According to r²SCAN, ScCuF4 (R-3m, no. 166) has a cell volume V (hexagonal axes, 18 atoms) of 210.3 Å³.
According to PET-OMAD-S (machine-learned potential), Li2MgHgSb2 (P-4m2) has a cell volume V (6 atoms) of 144.7 Å³.
At the SevenNet-l3i5 (machine-learned potential) level, In2PSb (P3m1) shows a cell volume V of 126.6 Å³, a number of atoms in the cell of 4 and a volume per atom of 31.64 Å³.
According to EAM (force field), CuCo2Ti3 (P4/mmm, no. 123) has a cell volume V of 86.14 Å³ and a number of formula units Z of 1.